DFT results

[r2SCAN+rVV10] amorphous Sb₄₆Se₃₃As₂₁ (remark: a learned potential made the glass): vibrational entropy at 300 K = 5.35 k_B per atom, E_ZPE = 22.0 meV atom⁻¹
[r2SCAN+rVV10] amorphous Si76N24 at 2.615 g/cm³ (remark: a learned potential made the glass): vibrational entropy at 300 K = 1.95 k_B per atom, E_ZPE = 79.2 meV atom⁻¹
[r2SCAN+rVV10] amorphous Si₀.₉₅Zr₀.₀₅O₀.₀₇N₁.₂₉ (remark: a learned potential made the glass): vibrational entropy at 300 K = 1.24 k_B per atom, E_ZPE = 110 meV atom⁻¹
[r2SCAN+rVV10] amorphous C₄₀N₂₄Si₃₆ (mass density 2.122 g cm⁻³) (remark: a learned potential made the glass): vibrational entropy at 300 K = 1.40 k_B per atom, E_ZPE = 110 meV atom⁻¹
[r2SCAN] amorphous Co₄₇Fe₃₄B₁₉ (remark: a learned potential made the glass): vibrational entropy at 300 K = 3.08 k_B per atom, E_ZPE = 47.6 meV atom⁻¹
[r2SCAN+rVV10] amorphous La₂O₃-ZrO₂ (molar ratio 81.8:18.2) (remark: a learned potential made the glass): vibrational entropy at 300 K = 3.19 k_B per atom, E_ZPE = 48.7 meV atom⁻¹
[r2SCAN+rVV10] amorphous C₅₄Si₄₆ (mass density 2.572 g cm⁻³) (remark: a learned potential made the glass; the glass is under strong stress): vibrational entropy at 300 K = 1.30 k_B per atom, E_ZPE = 99.1 meV atom⁻¹
[r2SCAN+rVV10] amorphous As₄₆Se₃₄Ge₂₀ (remark: a learned potential made the glass): vibrational entropy at 300 K = 4.64 k_B per atom, E_ZPE = 28.5 meV atom⁻¹
[r2SCAN+rVV10] amorphous Ga₂O₃–SnO₂–ZnO–Al₂O₃ (28.5 mol% Ga₂O₃, 55.6 mol% SnO₂, 11.9 mol% ZnO, 4 mol% Al₂O₃) (remark: a learned potential made the glass): vibrational entropy at 300 K = 2.31 k_B per atom, E_ZPE = 70.4 meV atom⁻¹
[r2SCAN+rVV10] amorphous Zr55Si37La8 oxynitride with 21% N (remark: a learned potential made the glass): vibrational entropy at 300 K = 2.04 k_B per atom, E_ZPE = 81.3 meV atom⁻¹
[r2SCAN+rVV10] amorphous Se₇₈As₁₅Ge₇ (remark: a learned potential made the glass): vibrational entropy at 300 K = 5.15 k_B per atom, E_ZPE = 25.9 meV atom⁻¹
[r2SCAN+rVV10] amorphous Si₀.₇₉B₀.₂₁O₁.₃₈N₀.₃₄ (remark: a learned potential made the glass; the cells have voids): vibrational entropy at 300 K = 1.53 k_B per atom, E_ZPE = 111 meV atom⁻¹
[r2SCAN+rVV10] amorphous SiO₂–CaO–Al₂O₃ (77.2 mol% SiO₂, 16.9 mol% CaO, 5.8 mol% Al₂O₃) (remark: a learned potential made the glass): vibrational entropy at 300 K = 1.82 k_B per atom, E_ZPE = 97.7 meV atom⁻¹
[r2SCAN+rVV10] amorphous HfO₂–Bi₂O₃–SiO₂ (62.8 mol% HfO₂, 16.3 mol% Bi₂O₃, 20.9 mol% SiO₂) (remark: a learned potential made the glass): vibrational entropy at 300 K = 2.61 k_B per atom, E_ZPE = 68.9 meV atom⁻¹
[r2SCAN] amorphous Zr₆₈P₁₉Si₈Pt₅ (remark: a learned potential made the glass): vibrational entropy at 300 K = 3.93 k_B per atom, E_ZPE = 34.0 meV atom⁻¹
[r2SCAN+rVV10] amorphous Al60Si25Sc15 oxynitride with 50% N (remark: a learned potential made the glass): vibrational entropy at 300 K = 1.54 k_B per atom, E_ZPE = 93.9 meV atom⁻¹
[r2SCAN+rVV10] amorphous La₂O₃–HfO₂–ZrO₂ (47.1 mol% La₂O₃, 44.1 mol% HfO₂, 8.8 mol% ZrO₂) (remark: a learned potential made the glass): vibrational entropy at 300 K = 2.93 k_B per atom, E_ZPE = 55.0 meV atom⁻¹
[r2SCAN+rVV10] amorphous Sn52Zn35W13 oxide (remark: a learned potential made the glass): vibrational entropy at 300 K = 2.51 k_B per atom, E_ZPE = 67.1 meV atom⁻¹
[r2SCAN+rVV10] amorphous B₅₀N₅₀ (mass density 2.735 g cm⁻³) (remark: a learned potential made the glass): vibrational entropy at 300 K = 0.730 k_B per atom, E_ZPE = 148 meV atom⁻¹
[r2SCAN+rVV10] amorphous In70Ga30 oxide (remark: a learned potential made the glass): vibrational entropy at 300 K = 2.61 k_B per atom, E_ZPE = 63.1 meV atom⁻¹
[r2SCAN] amorphous Fe₆₈B₂₃Cr₉ (remark: a learned potential made the glass): vibrational entropy at 300 K = 2.95 k_B per atom, E_ZPE = 50.5 meV atom⁻¹
[r2SCAN+rVV10] amorphous Zr₀.₆₇Al₀.₃₃O₀.₇₅N₀.₇₂ (remark: a learned potential made the glass): vibrational entropy at 300 K = 2.06 k_B per atom, E_ZPE = 75.6 meV atom⁻¹
[r2SCAN+rVV10] amorphous Te₅₅Sb₄₅ (remark: a learned potential made the glass): vibrational entropy at 300 K = 6.10 k_B per atom, E_ZPE = 16.8 meV atom⁻¹
[r2SCAN+rVV10] amorphous Se₆₉Ge₂₆Te₅ (remark: a learned potential made the glass): vibrational entropy at 300 K = 4.91 k_B per atom, E_ZPE = 27.9 meV atom⁻¹